Q: What does r2SCAN+rVV10 give for Y3CI4 in C2/m, monoclinic?
A: The unit cell volume is 1461 Å³, the number of atoms in the cell is 48 and the volume per atom is 30.44 Å³.

Task: estimate the GGA-PBEsol result for rocksalt NaI.
Answer: unit cell volume (Z = 4) 262.6 Å³

Q: What does rev-vdW-DF2 give for LuFe2O4 in R-3m, rhombohedral?
A: The unit-cell volume (hexagonal axes, 21 atoms) is 253.1 Å³.

Q: What does PBE0 give for Zn7Ta8VO28 in P1, triclinic?
A: The conventional cell volume (44 atoms) is 553.1 Å³ and the volume per atom is 12.57 Å³.

Q: What does r²SCAN give for Ga2Al3As3Sb2 in Imm2?
A: The unit cell volume is 506.1 Å³ and the number of atoms in the cell is 20.

Task: estimate the HSE06 result for Cd2N in Pbcn, orthorhombic.
Answer: unit-cell volume 204.5 Å³ and number of atoms in the cell 12

Q: What does r²SCAN give for Ga3AlN3Sb in Pmm2, orthorhombic?
A: The unit cell volume (8 atoms) is 126.5 Å³.

Task: estimate the GGA-PBEsol result for ScTi5 in P-62m, hexagonal.
Answer: unit cell volume 105.8 Å³ and number of formula units Z 1